Simulation summary

Calculations on tetradymite (Bi₂Te₂S) [R-3m, no. 166] (+2.4% shear strain between [11-20] and [0001]) with rev-vdW-DF2 (remark: without LO-TO splitting) yield a highest-frequency Γ mode without LO–TO splitting of 191 cm^-1. With r2SCAN+D3(BJ), we obtain for Zr₃SeTe₅ [P3m1, no. 156] (-1.6% biaxial strain in the (0001) plane) a lowest Γ-point phonon frequency excluding acoustic modes (imaginary reported as negative) of 20.68 cm^-1. Calculations on the (100) surface of Ba3AlAs3 [Cmce] (ending in 2 Ba over 2 As, from the bulk band edges) with r2SCAN+rVV10 yield a surface EA of 2.2 eV. With r2SCAN+rVV10, we obtain for alpha-Rh₂As a ΔE_f of -0.5 eV atom⁻¹. Calculations on Na₂PdCl₄ [P4/ncc, no. 130] with DFT-r2SCAN yield a K_0 of 19 GPa. Calculations on ScNbAs₂ [R3m, no. 160] with DFT-r2SCAN yield a perceptual lightness L* of 73, a CIELAB red-green coordinate a* of -1, a CIELAB b* of 4 and a CIELAB chroma C* of 5. Calculations on tetragonal Ta [P4₂/mnm, no. 136] with DFT-r2SCAN yield an elastic constant C11 of 313 GPa, an elastic constant C12 of 142 GPa, an elastic constant C13 of 152 GPa, an elastic constant C33 of 329 GPa, an elastic constant C44 of 47.9 GPa and an elastic constant C66 of 74.7 GPa. With DFT-r2SCAN, we obtain for Rh₆PtSn [C2/m, no. 12] an average Rh Bader charge of -0.09 e, an average Pt Bader charge of -0.32 e and an average Sn Bader charge of 0.88 e. With DFT-r2SCAN, we obtain for Sc₃Zr₂Ag [P4/mmm, no. 123] a mean atoms-in-molecules (AIM) basin volume for Sc of 14.2 Å^3, a mean atoms-in-molecules (AIM) basin volume for Zr of 32.3 Å^3 and a mean atoms-in-molecules (AIM) basin volume for Ag of 27.6 Å^3. Calculations on the boron–lithium complex (B_Al–Li_Al) in AlN with DFT-HSE06 yield a pairing energy (isolated defects minus complex) for (B_Al–Li_Al)⁰ from B_Al⁰ + Li_Al⁰ of 0.52 eV, a pairing energy (isolated defects minus complex) for (B_Al–Li_Al)⁻ from B_Al⁰ + Li_Al⁻ of 0.45 eV and a pairing energy (isolated defects minus complex) for (B_Al–Li_Al)²⁻ from B_Al⁰ + Li_Al²⁻ of 0.18 eV. With r2SCAN+rVV10 with HSE06 band edges, we obtain for promethium incorporated on the mercury sublattice in cinnabar-type HgTe (in the growth that favours it most) (remark: further charges may be stable) a defect formation energy at mid-gap of 1.03 eV. Calculations on the 119Sn Mössbauer spectrum of Y₄MgSn₄ [Pnma, no. 62] with DFT-r2SCAN yield a mean IS (vs. CaSnO₃ or SnO₂) of 1.86 mm/s. With r2SCAN+U, we obtain for UMoO₅ [Pcca, no. 54] (at 300 K) a median phonon MFP for thermal transport of 25 nm, a κ-weighted median phonon speed of 2.6 km s⁻¹ and a median heat-carrier lifetime of 7.3 ps. With r2SCAN, against HSE06's band edges, we obtain for copper at an interstitial site in danburite (CaSi₂B₂O₈) a donor depth below E_c of 2.25 eV, a min(E_T − E_V, E_C − E_T) for the deepest defect level of 2.25 eV and a defect acceptor level above the valence band edge of 5.43 eV. Calculations on K₂Pd₄P₃ [I-4m2, no. 119] with anisotropic Eliashberg theory in r2SCAN yield an anisotropic Migdal–Eliashberg critical temperature T_c (r²SCAN, SOC-corrected where applicable) of 12.4 K. With r2SCAN with spin–orbit coupling, we obtain for conduction electrons in CdZnSe₂ [P3m1, no. 156] a largest ratio of power factor to scattering time at 300 K of 1.3 ×10¹⁰ W/(m K² s), a largest ratio of power factor to scattering time at 600 K of 3.7 ×10¹⁰ W/(m K² s) and a largest ratio of power factor to scattering time at 900 K of 6.6 ×10¹⁰ W/(m K² s).